Computed values

monoclinic W3Mo2Si10 (tungsten molybdenum silicide) in No. 12
functional: r²SCAN
unit cell volume (30 atoms): 402.4 Å³

tetragonal intermetallic Ti4TaCo5 in No. 123
functional: PET-OMat-S (machine-learned potential)
unit cell volume: 133.8 Å³
number of atoms in the cell: 10

Li3In3Sn5 in P-43m
functional: r2SCAN+rVV10
unit cell volume (Z = 1): 296.2 Å³

tetragonal InTl4SbCl12 in No. 123
functional: r2SCAN+rVV10
unit cell volume (Z = 1): 485.1 Å³

orthorhombic Ca3SeTe2 in No. 71
functional: vdW-DF3-opt2
unit cell volume (Z = 2): 355.4 Å³

tetragonal Zr3Pd4Sb4 (zirconium palladium antimonide) in No. 121
functional: PET-MAD-S 1.6 (machine-learned potential)
unit cell volume (22 atoms): 506.7 Å³

monoclinic intermetallic Zr2Ta2WRe in No. 12
functional: r²SCAN
unit cell volume: 228.5 Å³
number of atoms in the cell: 12

Sn3Ge5 in P-43m
functional: GGA-PBEsol
unit cell volume: 216.7 Å³
number of atoms in the cell: 8

tetragonal intermetallic Pd6NiSn in No. 123
functional: GGA-PBEsol
unit cell volume (8 atoms): 117.1 Å³

orthorhombic CSe in No. 62
functional: HSE06+D3
unit cell volume (8 atoms): 264.2 Å³
volume per atom: 33.03 Å³

monoclinic Ba2Pd6InGe (barium palladium indium germanide) in No. 12
functional: r²SCAN
unit cell volume: 458.4 Å³
number of formula units Z: 2

hexagonal BaPtTe (barium platinum telluride) in No. 187
functional: r2SCAN+rVV10
unit cell volume: 85.92 Å³
number of formula units Z: 1

tetragonal BaCaPd4P4 (barium calcium palladium phosphide) in No. 139
functional: r²SCAN
unit cell volume (20 atoms): 362.3 Å³

BaZn2AgSi in I4mm
functional: r2SCAN+SOC
unit cell volume (10 atoms): 216.6 Å³

triclinic VFeLaCaO6 in No. 1
functional: r2SCAN+U
unit cell volume: 345.9 Å³
number of atoms in the cell: 30
volume per atom: 11.53 Å³

triclinic RbNaV2O6 (rubidium sodium vanadium oxide) in No. 2
functional: r²SCAN
unit cell volume: 324.4 Å³
number of atoms in the cell: 20
volume per atom: 16.22 Å³

rhombohedral Li2CaCd4P4 (lithium calcium cadmium phosphide) in No. 166
functional: r²SCAN
unit cell volume (hexagonal axes): 680.5 Å³
number of formula units Z: 3
volume per atom: 20.62 Å³

rhombohedral CdPbF6 (cadmium lead fluoride) in No. 148
functional: GGA-PBEsol
unit cell volume (hexagonal axes, Z = 3): 391.4 Å³

orthorhombic Hg4S3Se in No. 31
functional: Stillinger-Weber (force field)
unit cell volume: 413.5 Å³
number of formula units Z: 2

rhombohedral GeSiC2 in No. 160
functional: GGA-PBEsol
unit cell volume (hexagonal axes, 12 atoms): 140.1 Å³

monoclinic C6H3Br3 in No. 15
functional: r2SCAN+D3(BJ)+SOC
unit cell volume: 773.0 Å³
number of atoms in the cell: 48

WRh3 in P63/mmc
functional: PET-OMat-S (machine-learned potential)
unit cell volume (Z = 2): 114.6 Å³

Ra2LaOsO6 in Fm-3m
functional: GGA-PBEsol
remark: not the ground state
unit cell volume: 637.7 Å³
number of formula units Z: 4
volume per atom: 15.94 Å³

rhombohedral ScSbSTe2 in No. 160
functional: optB88-vdW
unit cell volume (hexagonal axes): 427.9 Å³
number of formula units Z: 3